{"formula": "alpha-V2Zn2O7", "case": "missing vanadium atom", "xc": "DFT-HSE06", "remark": "further charges may be stable", "charge-state transition level (2−/3−) referenced to the VBM [eV]": 3.28, "charge-state transition level (2−/3−) under the CBM [eV]": 0.76, "charge-state transition level (3−/5−) referenced to the VBM [eV]": 3.76, "charge-state transition level (3−/5−) under the CBM [eV]": 0.27}
{"formula": "NbAlB4", "sg": "Immm", "xc": "DFT-r2SCAN", "plasma frequency [eV]": 5.07, "rms band velocity at the Fermi level [×10⁵ m/s]": 7.14, "figure of merit ρ0λ [×10⁻¹⁶ Ω m²]": 14.8, "lowest plasma frequency ωp [eV]": 4.78, "plasma frequency along the direction where it is highest [eV]": 5.35, "ρλ product along the best axis [×10⁻¹⁶ Ω m²]": 13.5}
{"formula": "Ir6CoCr", "sg": "P4/mmm", "case": "iridium-193 Mössbauer spectra", "xc": "DFT-r2SCAN", "mean IS (vs. metallic Ir) [mm/s]": 0.55}
{"formula": "1T-PtTe2", "xc": "r2SCAN+rVV10", "remark": "without LO-TO splitting", "ω_max(Γ) [cm^-1]": 170}
{"formula": "triclinic V2Mg2O7", "case": "F substituting for O, crystallographic site 2i, (x, y, z) = (0.13, 0.46, 0.79)", "xc": "DFT-HSE06", "charge-state transition level (+/0) referenced to the VBM [eV]": 2.47, "charge-state transition level (+/0) under the CBM [eV]": 2.00}
{"formula": "Rh3Ru2FeTi2B2", "sg": "Pbam", "xc": "DFT-r2SCAN", "magnitude of CQ(B) [MHz]": 0.362, "position of the highest-frequency peak in the boron NQR spectrum [MHz]": 0.186}
{"formula": "CdSiPAs", "sg": "I212121", "xc": "DFT-r2SCAN", "lowest zone-centre optic mode frequency (negative when imaginary) [cm^-1]": 58.65, "average κL at room temperature [W/mK]": 8.915, "orientation-averaged phonon thermal conductivity at room temperature for isotopically pure material [W/mK]": 9.079}
{"formula": "LaPt2(111) grown on Cu2GeTe3(121)", "xc": "r2SCAN+rVV10", "ideal work of separation [J/m^2]": 2.46, "minimum interfacial distance [angstrom]": 2.43, "contact potential difference (CPD) [eV]": -1.59}
{"formula": "RbK2YCl6", "sg": "R3", "xc": "r2SCAN+rVV10", "m*_DOS (electrons) [m_e]": 4.8, "conduction band effective density of states Nc at room temperature [cm^-3]": 2.7e+20, "energy distance from the lowest conduction band to the next [eV]": 0.01, "hole effective mass mp* [m_e]": 30, "effective hole mass for density of states calculations [m_e]": 31, "effective density of states in the valence band at room temperature [cm^-3]": 4.4e+21}
{"formula": "BiIn2S4", "sg": "Imma", "xc": "r2SCAN+rVV10", "absorption cross section per particle volume (C_abs/V) for a small sphere immersed in water, 400 to 700 nm [μm²/μm³]": 4.9, "absorption cross section per particle volume (C_abs/V) for a small sphere immersed in water, 700 to 1350 nm [μm²/μm³]": 10}
{"formula": "AlGa2N2P", "sg": "Imm2", "case": "+1% equibiaxial strain in (010), other strain components zero", "xc": "DFT-HSE06", "computed energy gap [eV]": 1.10}
{"formula": "Ni3Sc", "sg": "P63/mmc", "xc": "DFT-r2SCAN", "nearest-neighbour Ni–Ni distance [angstrom]": 2.45, "distance between the nearest scandium and nickel atoms [angstrom]": 2.64}